Crystal & Space group & Functional & Result \\
\hline
LiCrVCl6 & Fdd2 & PBE & volume of the unit cell (72 atoms) 1619 Å³ \\
CrRePt6 & P4/mmm & rMS-RPBEl & volume of the unit cell (Z = 1) 118.1 Å³; volume per atom 14.76 Å³ \\
RbCu3Br4 & I222 & r²SCAN+rVV10 & volume of the unit cell 435.4 Å³; number of formula units Z 2; volume per atom 27.21 Å³ \\
Ga2AlAs3 & I-4m2 & AM05 & volume of the unit cell 274.5 Å³; number of formula units Z 2; volume per atom 22.88 Å³ \\
BaSrCuSi & R3m & PBEsol & volume of the unit cell (hexagonal axes, Z = 3) 386.4 Å³ \\
InGa5P3As3 & Pm & PBEsol & volume of the unit cell (12 atoms) 265.8 Å³ \\
Fe2Ni & I4/mmm & PBE & volume of the unit cell (6 atoms) 69.24 Å³ \\
Zr3Pt2AuZn3 & P-62m & r2SCAN & volume of the unit cell 158.4 Å³; number of formula units Z 1 \\
GaAl2P3 & Imm2 & PBE+D3 & volume of the unit cell 248.5 Å³; number of formula units Z 2 \\
K2LiCoF6 & C2/m & r²SCAN+U & volume of the unit cell (Z = 4) 520.0 Å³; volume per atom 13.00 Å³ \\
Al2SbI & P-6m2 & rev-vdW-DF2 & volume of the unit cell (Z = 2) 265.9 Å³; volume per atom 33.24 Å³ \\
Fe2TiO4 & Imma & BEEF-vdW & volume of the unit cell (28 atoms) 310.0 Å³ \\
Cu3NCl2I & Pm & MACE-MPA-0 (machine-learned potential) & volume of the unit cell (7 atoms) 151.8 Å³ \\
LiAcTe2 & Fm-3m & PBE & volume of the unit cell 497.1 Å³; number of atoms in the cell 16 \\
SiGe & P63/mmc & MACE-MPA-0 (machine-learned potential) & volume of the unit cell 73.52 Å³; number of formula units Z 2 \\
Zn7S6Se & R3m & PBE & volume of the unit cell (hexagonal axes, Z = 3) 867.5 Å³; volume per atom 20.65 Å³ \\